First-principles data

| Crystal | Symmetry | Method | Result | experiment |
|---|---|---|---|---|
| SnZnK2F6 | No. 148 | r2SCAN shifted to the HSE06 gap | refractive index at 589 nm (E ⊥ c) 1.66; refractive index n in the crystallographic c direction at λ = 589 nm 1.67 | - |
| V2O5 | No. 1 | r2SCAN+rVV10 shifted to the HSE06 gap | refractive index at 589 nm in a direction 27° from the a axis 2.02; RI at 589 nm (vibration direction 25° from b) 2.37; principal refractive index at 589 nm (axis inclined 67° to c) 2.53 | - |
| Sr2GeAs2 | No. 14 | r2SCAN+rVV10 shifted to the HSE06 gap | refractive index at 589 nm in a direction 6° from the a axis 2.93; b-axis refractive index at 589 nm 3.24; n (λ = 589 nm, E nearly ⊥ ab) 4.35 | - |
| VS2O8 | No. 1 | r2SCAN+U shifted to the HSE06 gap | refractive index at 589 nm in a direction 42° from the a axis 2.00; RI at 589 nm (vibration direction 38° from b) 2.06; principal refractive index at 589 nm (axis inclined 13° to c) 2.17 | - |
| Tl2AgBr2Cl2 | Pmm2 | r2SCAN+rVV10 shifted to the HSE06 gap | refractive index n along [100] at λ = 589 nm 2.03; b-axis refractive index at 589 nm 2.09; refractive index n in the crystallographic c direction at λ = 589 nm 1.97 | - |
| AlZn2NaTe4 | No. 121 | r2SCAN+rVV10 shifted to the HSE06 gap | refractive index at 589 nm (E ⊥ c) 2.80; refractive index n in the crystallographic c direction at λ = 589 nm 2.83 | - |
| ordered BaTe0.2Se0.8 | No. 71 | r2SCAN+rVV10 shifted to the HSE06 gap | refractive index n along [100] at λ = 589 nm 2.38; b-axis refractive index at 589 nm 2.37; refractive index n in the crystallographic c direction at λ = 589 nm 2.38 | - |
| C11H11BF2O3S | No. 2 | r2SCAN+rVV10 shifted to the HSE06 gap | RI at 589 nm (vibration direction 27° from b) 1.54; principal refractive index at 589 nm (axis inclined 31° to c) 1.84; refractive index at 589 nm in a direction 42° from the a axis 2.53 | - |
| AuYBaTe3 | No. 11 | r2SCAN+rVV10 shifted to the HSE06 gap | b-axis refractive index at 589 nm 3.31; refractive index at 589 nm in a direction 35° from the a axis 3.31; principal refractive index at 589 nm (axis inclined 50° to c) 3.46 | - |
| EuI3O9 | No. 14 | r2SCAN shifted to the HSE06 gap | b-axis refractive index at 589 nm 2.03; principal refractive index at 589 nm (axis inclined 3° to c) 2.04; RI at 589 nm (almost normal to the bc plane) 2.19 | - |
| KAtCl4 | No. 140 | r2SCAN+rVV10 shifted to the HSE06 gap | refractive index at 589 nm (E ⊥ c) 1.96; refractive index n in the crystallographic c direction at λ = 589 nm 2.24 | - |
| AlY3Se6 | No. 36 | r2SCAN+rVV10 shifted to the HSE06 gap | refractive index n along [100] at λ = 589 nm 2.78; b-axis refractive index at 589 nm 2.69; refractive index n in the crystallographic c direction at λ = 589 nm 2.73 | - |
| Cs2PbThS4 | P2/m | r2SCAN+rVV10 shifted to the HSE06 gap | n(589 nm, E ⊥ ab) 2.34; b-axis refractive index at 589 nm 2.51; refractive index n along [100] at λ = 589 nm 2.56 | - |
| Ba2AuP3 | P21/c | r2SCAN+rVV10 shifted to the HSE06 gap | refractive index at 589 nm in a direction 44° from the a axis 2.56; principal refractive index at 589 nm (axis inclined 42° to c) 3.92; b-axis refractive index at 589 nm 4.92 | - |
| ordered Hf0.5Ti0.5F3 | No. 166 | r2SCAN+U shifted to the HSE06 gap | refractive index at 589 nm (E ⊥ c) 1.56; refractive index n in the crystallographic c direction at λ = 589 nm 1.55 | - |
| BaNi3P4O14 | No. 14 | r2SCAN+U shifted to the HSE06 gap | b-axis refractive index at 589 nm 1.71; refractive index at 589 nm in a direction 38° from the a axis 1.71; principal refractive index at 589 nm (axis inclined 15° to c) 1.73 | - |
| Sr2CdCl6 | P21/c | r2SCAN+rVV10 shifted to the HSE06 gap | refractive index at 589 nm in a direction 4° from the a axis 1.79; n (λ = 589 nm, E nearly ⊥ ab) 1.80; b-axis refractive index at 589 nm 1.81 | - |
| TiPuPbO6 | No. 163 | r2SCAN shifted to the HSE06 gap | refractive index at 589 nm (E ⊥ c) 2.58; refractive index n in the crystallographic c direction at λ = 589 nm 2.24 | - |
| RbMnVCl6 | C2 | r2SCAN+U+rVV10 shifted to the HSE06 gap | principal refractive index at 589 nm (axis inclined 13° to c) 1.73; refractive index at 589 nm in a direction 13° from the a axis 1.77; b-axis refractive index at 589 nm 1.77 | - |
| MgBi4S7 | No. 8 | r2SCAN shifted to the HSE06 gap with spin–orbit coupling | n(589 nm, E ⊥ ab) 3.92; refractive index n along [100] at λ = 589 nm 4.22; b-axis refractive index at 589 nm 4.33 | - |
| Ag3FeC6N6 | No. 162 | r2SCAN shifted to the HSE06 gap | refractive index at 589 nm (E ⊥ c) 1.83; refractive index n in the crystallographic c direction at λ = 589 nm 2.02 | - |
| horváthite-(Y) (NaYCO3F2) | - | r2SCAN shifted to the HSE06 gap | refractive index n along [100] at λ = 589 nm 1.64; b-axis refractive index at 589 nm 1.48; refractive index n in the crystallographic c direction at λ = 589 nm 1.59 | refractive index 1.543 (at 589 nm, middle principal value), refractive index 1.622 (at 589 nm, greatest principal value) |
| C3H6ClN3 | No. 14 | r2SCAN+rVV10 shifted to the HSE06 gap | principal refractive index at 589 nm (axis inclined 21° to c) 1.66; b-axis refractive index at 589 nm 1.68; refractive index at 589 nm in a direction 54° from the a axis 1.76 | - |
| NbRb3F6 | No. 2 | r2SCAN shifted to the HSE06 gap | RI at 589 nm (vibration direction 42° from b) 1.47; principal refractive index at 589 nm (axis inclined 32° to c) 1.48; refractive index at 589 nm in a direction 8° from the a axis 1.49 | - |